DFT (PBEsol) gives SnPbCd8Se2Te8 (Cmmm) a unit cell volume (Z = 2) of 1081 Å³.
DFT (PBE) gives ScLa3O6 (Amm2, no. 38) a unit cell volume of 318.2 Å³ and a number of formula units Z of 2.
r²SCAN+rVV10 gives Ni5RuTa2 (Cmmm, no. 65) a unit cell volume (Z = 2) of 197.4 Å³ and a volume per atom of 12.34 Å³.
r2SCAN meta-GGA predicts that Lu3GeS2 (P-3m1, no. 164) has a unit cell volume of 126.1 Å³ and a number of atoms in the cell of 6.
r2SCAN meta-GGA gives Ba2PtSiO6 (P41) a unit cell volume of 735.2 Å³ and a number of formula units Z of 4.
DFT-LDA predicts that Zn4AuCu3 (P4/mmm, no. 123) has a unit cell volume (8 atoms) of 100.3 Å³ and a volume per atom of 12.54 Å³.
r²SCAN+rVV10 gives Pd3NdH4 (Pm-3n, no. 223) a unit cell volume (16 atoms) of 169.9 Å³.
PET-MAD-S 1.6 (machine-learned potential) predicts that Sn4GeTe5 (R-3m, no. 166) has a unit cell volume (hexagonal axes) of 939.8 Å³, a number of formula units Z of 3 and a volume per atom of 31.33 Å³.
r2SCAN meta-GGA gives InCd2KSe2S2 (Fmm2, no. 42) a unit cell volume of 922.1 Å³, a number of atoms in the cell of 32 and a volume per atom of 28.82 Å³.
PET-OMat-S (machine-learned potential) predicts that CuRu3 (Pm-3m) has a unit cell volume of 53.96 Å³ and a number of formula units Z of 1.
DFT (PBEsol) gives Zr5CN4 (C2/m, no. 12) a unit cell volume (Z = 2) of 239.6 Å³.
DFT (PBEsol) gives Cd2MgS3 (Pmn2_1, no. 31) a unit cell volume of 288.1 Å³ and a number of atoms in the cell of 12.
r²SCAN+rVV10 gives Ag5KTe2Se (P4_2/mnm, no. 136) a unit cell volume of 873.4 Å³ and a number of formula units Z of 4.
r²SCAN+rVV10 predicts that HgCuSeBr (Pmma, no. 51) has a unit cell volume of 405.9 Å³ and a number of formula units Z of 4.
r²SCAN+rVV10 predicts that CdMgRb2Sb2 (P-6m2, no. 187) has a unit cell volume of 219.7 Å³ and a number of atoms in the cell of 6.
r²SCAN+rVV10+SOC predicts that SnNb5 (P2/m, no. 10) has a unit cell volume (Z = 1) of 110.1 Å³ and a volume per atom of 18.36 Å³.
MACE-MPA-0 (machine-learned potential) predicts that eta-uranium trioxide has a unit cell volume (Z = 4) of 222.9 Å³ and a volume per atom of 13.93 Å³.
DFT (PBE) predicts that hcp platinum has a unit cell volume (2 atoms) of 31.60 Å³.
WC predicts that GaAlSc6O (F-43m, no. 216) has a unit cell volume (36 atoms) of 659.5 Å³.
r2SCAN meta-GGA gives Hg2Th (P6_3/mmc, no. 194) a unit cell volume (6 atoms) of 155.2 Å³.
r2SCAN meta-GGA predicts that Sc8C2N3 (C2/m, no. 12) has a unit cell volume (26 atoms) of 386.1 Å³ and a volume per atom of 14.85 Å³.
GFN1-xTB (tight binding) predicts that HfSi3C4 (R3m, no. 160) has a unit cell volume (hexagonal axes, 24 atoms) of 300.2 Å³.
r2SCAN meta-GGA predicts that RhLaSr2 (P4/nmm, no. 129) has a unit cell volume (Z = 2) of 318.4 Å³.
DFT (PBEsol) predicts that Cs2As2P (Fmmm, no. 69) has a unit cell volume of 1504 Å³ and a number of formula units Z of 8.